First-principles data

formula; symmetry; method; result
PdK₂F₃Cl; Amm2, No. 38; HSE06; "unit cell volume (Z = 2) 290.9 Å³; volume per atom 20.78 Å³"
AuNaC₂; P4/mmm, No. 123; PET-MAD-S 1.6 (machine-learned potential); unit cell volume (4 atoms) 71.83 Å³
C12H10Cl2ZnN2O4; P-1; r2SCAN+D3(BJ); unit cell volume (Z = 1) 318.9 Å³
AlZn₃Pt₄; Fmmm, No. 69; r2SCAN; "unit cell volume 453.8 Å³; number of formula units Z 4; volume per atom 14.18 Å³"
Li₃Cs₃Sb₂; R-3m, No. 166; SCAN+rVV10; "unit cell volume (hexagonal axes) 934.4 Å³; number of formula units Z 3"
Al₃Ni₂Ti; P4/mmm, No. 123; vdW-DF; unit cell volume (Z = 1) 84.16 Å³
Li4CoO4; P-1; r2SCAN+U; unit cell volume (18 atoms) 175.5 Å³
AuSn2Sb; R-3m; LAK; "unit cell volume (hexagonal axes) 339.1 Å³; number of atoms in the cell 12; volume per atom 28.26 Å³"
AgRh₇; Fm-3m, No. 225; PBEsol; "unit cell volume 443.4 Å³; number of atoms in the cell 32"
BiSn₂Ni₆Sb; Pmm2, No. 25; PBEsol; "unit cell volume 155.0 Å³; number of atoms in the cell 10"
NbMoVS₆; Cm, No. 8; r2SCAN+D3(BJ); unit cell volume (18 atoms) 323.1 Å³
Re₄Si₇; Cm, No. 8; r2SCANh; "unit cell volume 597.1 Å³; number of atoms in the cell 44"
In₂MgBaGe; Imm2, No. 44; HSE12s; "unit cell volume 275.9 Å³; number of formula units Z 2"
PdFeZr₂; P4/mmm, No. 123; PBEsol; "unit cell volume 67.21 Å³; number of formula units Z 1"
V₃ZnO₇; R-3, No. 148; PBE+U; unit cell volume (hexagonal axes, Z = 6) 790.0 Å³
Ag₂CoSc₃; P4/mmm, No. 123; PET-OMat-S (machine-learned potential); unit cell volume (Z = 1) 111.5 Å³
In; I41/amd; PBE; unit cell volume (4 atoms) 113.7 Å³
silicon dicarbide; P-3m1, No. 164; GFN1-xTB (tight binding); unit cell volume (6 atoms) 56.30 Å³
NbTaN₂; Cmc2₁, No. 36; PET-OMat-S (machine-learned potential); unit cell volume (16 atoms) 176.5 Å³
BaNi2Cu2Au2ZnSn2; Immm; r2SCAN; unit cell volume (160 atoms) 3043 Å³
Mg₂Ca₆CN; P4/mmm, No. 123; optPBE-vdW; "unit cell volume (Z = 1) 263.0 Å³; volume per atom 26.30 Å³"
ZrTaS₄; P2/m, No. 10; vdW-DF-cx; "unit cell volume 121.6 Å³; number of atoms in the cell 6; volume per atom 20.27 Å³"
PtPdTa₆; Pm-3, No. 200; vdW-DF-cx; unit cell volume (8 atoms) 136.4 Å³
AlFe₂Zr₂; Immm, No. 71; LDA; "unit cell volume (Z = 2) 153.5 Å³; volume per atom 15.35 Å³"